DFT results

According to GGA-PBEsol, the Ti-Mn compound Ti$_{7}$Mn$_{2}$ (C2/m, no. 12) (biaxially strained by -0.8% in the (001) plane) has a density of states N(E) averaged over approximately E$_{F}$ ± 0.2 eV of 1.066 states/eV per atom, an energy difference ΔE with respect to the unstrained lattice of 1.668 meV atom⁻¹ and a mean biaxial stress (tension positive) of -2.112 GPa.